DFT results

Calculations on Ag<sub>2</sub>AlAsS<sub>4</sub> (P1) with r2SCAN shifted to the HSE06 gap yield a calculated onset above band gap of 0.43 eV, an onset of direct absorption at 10 per μm of 2.87 eV, a direct absorption at 589 nm of 0.00 per μm and an efficiency of an ideal solar cell 0.5 μm thick by direct absorption of 6.2 %.

With r2SCAN shifted to the HSE06 gap, we obtain for Y<sub>6</sub>OsO<sub>12</sub> (R-3) a refractive index at long wavelengths of 2.15, an electronic permittivity of 4.61, a refractive index at 589 nm of 2.19, a birefringence at long wavelengths of 0.161, a birefringence at 589 nm of 0.099 and an onset of direct absorption at 1 per μm of 1.52 eV.

With DFT-PBEsol, we obtain for TiWCN (Amm2) a magnetic moment of 0.05 μB/atom.

Calculations on Au<sub>2</sub>AlF<sub>5</sub> (Immm) with DFT (LDA) (remark: doubtful: it includes the strain energy of another functional's geometry) yield a formation energy of -1.98 eV/atom.